Simulation summary

compound, space group, system, functional, remark, E_form [eV]
Ba3CaRu2O9, P63/mmc, "neutral Ca interstitial, 30-atom cell, from the pure elements", r2SCAN, not the ground state, -0.46
LiCrP2O7, P21, "neutral Li vacancy, 44-atom cell, from the pure elements", r2SCAN, doubtful, 4.69
SnGeSi4N8, No. 6, "neutral germanium antisite on the silicon site (Ge_Si) (site 1 of 4), 28-atom cell, from the pure elements", WC, doubtful: it includes the strain energy of another functional's geometry, 2.48
Sc6ZrS8, No. 225, "neutral scandium vacancy (V_Sc), 30-atom cell, from the pure elements", HSE06, doubtful: it includes the strain energy of another functional's geometry, 1.48
MgZn2O3, No. 119, "neutral oxygen vacancy (V_O) (next to 2 Mg and 2 Zn), 30-atom cell, from the pure elements", SevenNet-0 (machine-learned potential), -, 5.44
MgYPt2, No. 225, "neutral yttrium antisite on the platinum site (Y_Pt), 32-atom cell, from the pure elements", BEEF-vdW, doubtful: it includes the strain energy of another functional's geometry, 2.65
CaTi2O4-type MgCr2O4, -, "neutral oxygen vacancy (V_O) (next to 4 Cr), 42-atom cell, from the pure elements", HSE06, not the ground state, 5.48
In4NP3, No. 38, "neutral phosphorus vacancy (V_P) (site 2 of 2), 32-atom cell, from the pure elements", HSE06, doubtful: it includes the strain energy of another functional's geometry, 1.69
La3YO6, No. 148, "neutral yttrium vacancy (V_Y), site 3a at 0 0 0, Y-rich", r2SCAN, -, 13.00
Ag2GaAlO4, No. 7, "neutral oxygen vacancy (V_O), O-rich", HSE06, -, 3.67
Pd5SnGe, No. 123, "neutral palladium vacancy (V_Pd) (11-fold site), 28-atom cell, from the pure elements", HSE06, doubtful: it includes the strain energy of another functional's geometry, 1.73
TiCo2Al2, No. 139, "neutral hydrogen interstitial (H_i), 25-atom cell, from the pure elements", PBEsol, -, -0.26